When hexagonal Nb4AuC3 [P63/mmc, #194] is calculated with r2SCAN, the bulk modulus B_0 is 243 GPa.